First-principles data

yttrium rhodium telluride YRhTe (F-43m), temperature: 300 / r2SCAN+rVV10 / c-axis lattice thermal conductivity at room temperature from the Boltzmann transport equation with r2SCAN: 7.91 W/m-K
As4 K2 Si1 Zn3 (Ibam), temperature: 300 / DFT-r2SCAN / c-axis lattice thermal conductivity at room temperature from the Boltzmann transport equation with r2SCAN: 0.66 W/m-K
HfNb3O6 (R-3), temperature: 300 / DFT-r2SCAN / c-axis lattice thermal conductivity at room temperature from the Boltzmann transport equation with r2SCAN: 15.18 W/m-K / ratio of lattice thermal conductivity to coefficient of linear thermal expansion at room temperature (r2SCAN): 3.89 MW/m
Ga1 N1 O1 Zn1 (R3m), temperature: 300 / DFT-r2SCAN / c-axis lattice thermal conductivity at room temperature from the Boltzmann transport equation with r2SCAN: 54.56 W/m-K
magnesium nickel oxide MgNi3O6 (Cmmm), temperature: 300 / DFT-r2SCAN / c-axis lattice thermal conductivity at room temperature from the Boltzmann transport equation with r2SCAN: 40.74 W/m-K / r2SCAN gain in phonon thermal conductivity at room temperature with all elements monoisotopic: 4.2 %